CsRb(IO3)2 (Pm) was studied in r2SCAN, where its electron effective mass m* equals 0.62 mₑ.
Within r2SCAN, Cu4Ni (C2/m) is found to have a density of electronic states g(E) within roughly 0.2 eV on either side of the Fermi level of 0.412 states/eV per atom, an intraband plasma frequency ωp (isotropic average) of 6.760 eV and an orientationally averaged ρλ figure of merit of 7.615 10⁻¹⁶ Ω m².
BaCa₂CdSi₂O₈ (P3̄m1) (cell parameters taken from BaCa₂MgSi₂O₈) was studied in HSE06, where its calculated band gap equals 6.32 eV.
Within HSE06, substitutional O on the F site in beta-AlF₃ (crystallographic site 4c, frac. coords. [0, 0.03, 0.25]) is found to have a (+/0) defect level above the top of the valence band of 1.65 eV, a (+/0) defect level below the bottom of the conduction band of 8.61 eV, a (0/-) defect level above the top of the valence band of 5.09 eV and a (0/-) defect level below the bottom of the conduction band of 5.17 eV.
Ti₄O₅ (I4/m) was studied in r2SCAN+U, where its theoretical density equals 4.74 g/cm3 and its energy relative to the most stable decomposition products equals 10 meV/atom.
Within r2SCAN, Mg8NiAu2 (C2/m) is found to have a real relative permittivity (n² − k²) at 633 nm of -19 and a dielectric loss factor ε″ at 633 nm wavelength of 23.
SrCaCu₂Zn₂ (P3̄m1) was studied in r2SCAN, where its average partial charge on strontium by Bader partitioning equals 1.35 e, its average partial charge on calcium by Bader partitioning equals 1.37 e, its average partial charge on copper by Bader partitioning equals -0.83 e and its average partial charge on zinc by Bader partitioning equals -0.54 e.
Within r2SCAN+rVV10, substitutional vanadium on the Cr site in Ti₂CrIr₂CoGa₂ (P4̄m2) (substitution level 1/4) is found to have a substitutional energy of -0.82 eV.
Within r2SCAN, CaZr2Pt2 (I4/mmm) is found to have a Zr NQCC (absolute value) of 36.9 MHz and a highest nuclear quadrupole resonance frequency of zirconium of 11.1 MHz.
Within r2SCAN + SOC, negative charge carriers (e⁻) in Ag₂BiScS₄ (P2/m) (remark: The undoped crystal's own electrons and holes change the coefficient by 10 μV/K or more up to 10¹⁸ per cm³ at 900 K, and the second set's often at heavier doping and lower temperature too. Those values hang on the gap, and on giving electrons and holes the same relaxation time. r2SCAN usually makes a gap too narrow. HSE06 gives these bands a gap of 1.15 eV) is found to have a 300 K Seebeck coefficient when doped to 1e+18 carriers per cubic centimeter of -467 uV/K, a 300 K Seebeck coefficient when doped to 1e+19 carriers per cubic centimeter of -280 uV/K, a 300 K Seebeck coefficient when doped to 1e+20 carriers per cubic centimeter of -149 uV/K and a 300 K Seebeck coefficient when doped to 1e+21 carriers per cubic centimeter of -61 uV/K.
Substitutional F on the O site in CaAl₂O₄ (P2₁/m) (atomic position 2e: 0.04, 0.25, 0.7) was studied in r2SCAN with HSE06 band edges, where its (+/-) defect level above the top of the valence band equals 5.62 eV and its (+/-) defect level below the bottom of the conduction band equals 1.26 eV.
Substitutional N on the O site in anatase TiO₂ was studied in r2SCAN (remark: the host may rearrange around N_O(+7); N_O(+7) may not be converged), where its metastable (7+/6+) defect level above the top of the valence band equals 1.02 eV.
gaudefroyite (Ca₄Mn₃O₃(BO₃)₃(CO₃)) was studied in r2SCAN+U, where its net magnetization equals 0.46 μB per atom.
Within the study of a defect (r2SCAN+rVV10, along one configuration coordinate), substitutional Ge on the N site in Zn(N₃)₂ (P2₁/c) is found to have a full width at half maximum of the defect emission at 300 K of 0.60 eV and a total Huang-Rhys (HR) factor of the defect centre of 15.6.
Within r2SCAN, the 99Ru Mössbauer resonance in Sc₄Ru₂Sn₅ (P2/m) is found to have an isomer shift at Ru nuclei with respect to a metallic Ru absorber of -0.19 mm/s, a Ru quadrupole coupling constant of 0.52 mm/s, a Vzz at the Ru nucleus of 6.70 ×10²¹ V/m² and an EFG asymmetry (Ru) of 0.28.
Within r2SCAN+rVV10, amorphous Ge–Sb–Te (29 at.% Ge, 34 at.% Sb and 37 at.% Te) (remark: a learned potential made the glass; its conductivities tend to be high) is found to have a Cahill-Pohl minimum thermal conductivity at 300 K of 0.30 W m⁻¹ K⁻¹, a Cahill-Pohl minimum thermal conductivity at high temperature of 0.30 W m⁻¹ K⁻¹, a vL of 2.58 km s⁻¹ and a shear wave speed of 1.43 km s⁻¹.
Mo₃Au₂ (I4/mmm) was studied in HSE12, where its cell volume per atom equals 16.4 Å^3/atom.
Na2LaO6I (R-3) (+2% biaxial strain in the (11-20) plane) was studied in r2SCAN+rVV10, where its elastic strain energy equals 5.831 meV/atom and its mean biaxial stress (tension positive) equals 3.292 GPa.
Within r2SCAN+rVV10 on a learned potential's paths, Zn vacancy diffusion in Zn₂(TeO₃)Br₂ (Pccn) (ion charge: 2, path: the easiest that leads in all three directions) is found to have a 3D migration barrier of 2.12 eV.
Ba₆SbP₃ (I4̄2d) was studied in r2SCAN, where its electronic part of the relative permittivity at the r²SCAN level equals 10.01.
Within r2SCAN+rVV10, K2PbPuBr8 (P2/m) is found to have a calculated smallest valence-to-conduction band separation at the same k-point of 0.35 eV.
Within r2SCAN, Rh₄PdGa₃ (P4/mmm) is found to have a formation enthalpy of -0.53 eV/atom.
Within r2SCAN, VSn (P213) is found to have a formation enthalpy of 0.12 eV/atom.
Ni₂Fe₃Cr(PO₄)₆ (R3) was studied in r2SCAN+U, where its me* in the ab plane equals 30 mₑ and its electron effective mass along the c axis equals 12 mₑ.
CoVO₄ (Cmcm) (600 K) was studied in r2SCAN+U, where its cubic force at classical thermal amplitudes (% of harmonic) equals 19, its percentage contribution of four-phonon processes to the scattering of heat-carrying phonons equals 5 and its tunnelling contribution as a percentage of thermal conductivity equals 3.
C vacancy in C (Fd-3m) was studied in r2SCAN with HSE06 band edges, where its ZPL (e⁻ capture at q = 0) equals 3.22 eV and its mean phonon energy ħω for electron capture at q = 0 equals 121 meV.
Within r2SCAN, CeIrAl₄Si₂ (P4/mmm) is found to have a 11 component of the elastic stiffness tensor in Voigt notation of 201 GPa, a 12 component of the elastic stiffness tensor in Voigt notation of 63.1 GPa, a 13 component of the elastic stiffness tensor in Voigt notation of 64.2 GPa, a 33 component of the elastic stiffness tensor in Voigt notation of 187 GPa, a 44 component of the elastic stiffness tensor in Voigt notation of 75.3 GPa and a 66 component of the elastic stiffness tensor in Voigt notation of 38.5 GPa.
SnGe₃S₂Se₂ (R3m) (under an applied pressure of 3 GPa) was studied in r2SCAN (remark: without LO-TO splitting), where its highest-frequency Γ mode without LO–TO splitting equals 268 cm-1.
ScZrPtGa (Amm2) was studied in r2SCAN, where its Vzz at the Sc nucleus equals 1.59 ×10²¹ V/m², its EFG asymmetry (Sc) equals 0.49, its Sc NQCC (absolute value) equals 8.44 MHz, its highest nuclear quadrupole resonance frequency of scandium equals 1.76 MHz and its Vzz at the Zr nucleus equals 4.37 ×10²¹ V/m².
Within r2SCAN, Ba₂AgCuS₂F₂ (P4̄m2) is found to have an E_hull of 32 meV/atom, an energy of cohesion of 4.56 eV/atom and a theoretical density of 5.65 g/cm3.
Within r2SCAN, TaNiRhPt (I4̄m2) is found to have a bulk modulus B0 of 270 GPa.
P-3m1 Nd2O2Se(0001) on R-3m Bi2Te2Se(0001) was studied in r2SCAN+rVV10 with HSE06 band edges (remark: 4f levels left out), where its valence band offset ΔEv (positive if lower in Bi₂Te₂Se) equals 0.27 eV.